Simulation summary

crystal; symmetry; method; result
CoPt7; #225; r2SCAN; "interband ε_2 at 0.5 eV 71; interband ε_2 at 0.75 eV 62; interband ε_2 at 1 eV 57; interband ε_2 at 1.25 eV 43; interband ε_2 at 1.5 eV 31; interband ε_2 at 2 eV 21"
ScZn2Si; P4/mmm; r2SCAN; "interband ε_2 at 3 eV 15; interband ε_2 at 5 eV 9.9"